DFT results

SnGe2SiO8 (space group P2) by DFT (PBEsol) → unit cell volume 116.1 Å³, number of atoms in the cell 12
IrTeCl (space group P6_3mc) by r2SCAN+rVV10 → unit cell volume (6 atoms) 142.8 Å³
type-I clathrate Ge19Sb4I4 by r2SCAN0 → unit cell volume 1287 Å³, number of formula units Z 2
Nb6InSi (space group Pm-3) by MACE-MPA-0 (machine-learned potential) → unit cell volume (8 atoms) 143.0 Å³, volume per atom 17.87 Å³
BaFeSi (space group P21/m) by DFT (r2SCAN) → unit cell volume (6 atoms) 166.1 Å³, volume per atom 27.68 Å³
BaZnGaSi2 (space group I-4m2) by r2SCAN+SOC → unit cell volume 210.0 Å³, number of atoms in the cell 10
VSSe (space group P6_3mc) by DFT-LDA (remark: doubtful) → unit cell volume 102.2 Å³, number of formula units Z 2
AgInSe2 (space group R-3m) by r2SCAN+D4 → unit cell volume (hexagonal axes, 12 atoms) 267.0 Å³
CsSbSe2 (space group P2_1/c) by DFT-LDA → unit cell volume (16 atoms) 522.9 Å³
ZrTaN (space group P4/nmm) by DFT (r2SCAN) → unit cell volume 86.76 Å³, number of atoms in the cell 6
TaRhAu2 (space group P4/mmm) by DFT (PBEsol) → unit cell volume 64.22 Å³, number of formula units Z 1
K2Cd2SSe2 (space group C2/m) by OFR2 → unit cell volume (Z = 2) 402.6 Å³